## tetragonal ScRuIn5 (P4/mmm)
vdW-DF2 results
E_form: 0.0 eV per atom

## trigonal Hf3Co8In (P3m1)
r²SCAN results
E_form: -0.2 eV per atom

## LiPrSn2 (Cmcm)
r²SCAN results
E_form: -0.7 eV per atom

## tetragonal NaMgSb (P4/nmm)
LAK results
E_form: -0.5 eV per atom

## trigonal LiThPt2Ga2 (P-3m1)
r²SCAN results
E_form: -1.0 eV per atom

## monoclinic FeNb4V3Se20 (Pm)
r2SCAN+rVV10 results
E_form: -0.8 eV per atom

## InCrWO6 (P-31c)
r2SCAN+U results
E_form: -2.2 eV per atom

## orthorhombic LaGaTeSe (Pmc2_1)
GGA-PBEsol results
E_form: -1.3 eV per atom

## rhombohedral YInS2 (R-3m)
MACE-MPA-0 (machine-learned potential) results
E_form: -1.4 eV per atom

## ThTa26C27 (Fm-3m)
r²SCAN results
E_form: -0.6 eV per atom

## SnMg4O5 (I4/mmm)
MACE-MPA-0 (machine-learned potential) results
E_form: -2.2 eV per atom

## orthorhombic V4N (Cmmm)
RPA@r2SCAN results
E_form: -0.6 eV per atom